Formula; Space group; Case; Functional; Remark; Surface energy [J/m²]
H1 P8 Zr24(100) surface; P2; -; r²SCAN+rVV10; -; 2.14
Na1 Sr3(100) surface; Pm-3m; -; r²SCAN; -; 0.32
Ni8P; I4/mmm; (110) surface, 10.3 Å film; r²SCAN; doubtful; 2.62
Ba2 Cu1 Hg1 O4(110) surface; P4/mmm; -; r²SCAN; -; 0.68
Rh2RuO6; P42/mnm; (103) surface; r²SCAN; -; 1.68
EuPdIn2; Cmcm; (021) surface, ending in Eu over In; r²SCAN; -; 0.89
In3 Mg1 Sc4(010) surface; Pmma; -; r²SCAN+rVV10; -; 1.40
Si4 Zr5(100) surface; P4_12_12; terminated by Si over a half-occupied layer of Zr and Zr2Si; r²SCAN; -; 2.00
MnFe4Ni5; P4/m; (110) surface, 11.7 Å film; MACE-MPA-0 (machine-learned potential); -; 2.89
realgar (As4S4); P2_1/c; (001)-oriented surface; r²SCAN+rVV10; perhaps lowered by a distortion; 0.21
Ga1 In1 Sr1 Zn2(100) surface; I4mm; 4.4 Å film; LDA; doubtful: it includes the strain energy of another functional's geometry; 1.09
Ag2 Nb2 O7(0001) surface; R3m; -; r²SCAN; -; 0.53